{"formula": "PbSn2GeTe4", "sg": "No. 8", "xc": "r2SCAN+rVV10", "unit cell volume (16 atoms) [Å³]": 501.9}
{"formula": "Sr2ZnIn3", "sg": "No. 8", "xc": "MACE-MPA-0 (machine-learned potential)", "unit cell volume [Å³]": 343.3, "number of atoms in the cell": 12}
{"formula": "Ag6SiGeTe8", "sg": "No. 6", "xc": "r2SCAN", "unit cell volume [Å³]": 490.8, "number of atoms in the cell": 16}
{"formula": "NiCN2", "sg": "P63/mmc", "xc": "r2SCAN", "unit cell volume (Z = 2) [Å³]": 78.32}
{"formula": "Mn11Pb2As6", "sg": "No. 99", "xc": "r2SCAN", "unit cell volume [Å³]": 344.7, "number of atoms in the cell": 19, "volume per atom [Å³]": 18.14}
{"formula": "KSbO3", "sg": "Fd-3m", "xc": "PET-OMAD-S (machine-learned potential)", "unit cell volume [Å³]": 1168, "number of atoms in the cell": 80, "volume per atom [Å³]": 14.60}
{"formula": "TiTa3SiB", "sg": "No. 39", "xc": "r2SCAN", "unit cell volume (24 atoms) [Å³]": 350.2}
{"formula": "Pd4Ag2AlZn", "sg": "P4/mmm", "xc": "PBEsol", "unit cell volume [Å³]": 117.3, "number of atoms in the cell": 8}
{"formula": "gamma-titanium monoaluminide", "sg": "No. 123", "xc": "MACE-MPA-0 (machine-learned potential)", "unit cell volume (Z = 1) [Å³]": 32.30, "volume per atom [Å³]": 16.15}
{"formula": "bcc vanadium metal", "xc": "r2SCAN+rVV10", "unit cell volume (2 atoms) [Å³]": 26.41}
{"formula": "CaLaFeO4", "sg": "No. 107", "xc": "r2SCAN+U", "unit cell volume (14 atoms) [Å³]": 182.7, "volume per atom [Å³]": 13.05}
{"formula": "potassium trifluorochromate(II)", "sg": "No. 140", "xc": "r2SCAN+U", "unit cell volume [Å³]": 293.4, "number of formula units Z": 4}
{"formula": "AuFeOS", "sg": "No. 67", "xc": "PBE", "unit cell volume (16 atoms) [Å³]": 248.7}
{"formula": "FeCo2In3Ga", "sg": "C2/m", "xc": "r2SCAN", "remark": "doubtful", "unit cell volume (14 atoms) [Å³]": 231.1}
{"formula": "TiMo5Sb2", "sg": "No. 115", "xc": "MACE-MPA-0 (machine-learned potential)", "unit cell volume (8 atoms) [Å³]": 132.5}
{"formula": "NaB2F7", "sg": "No. 5", "xc": "PBE", "unit cell volume (Z = 2) [Å³]": 290.2}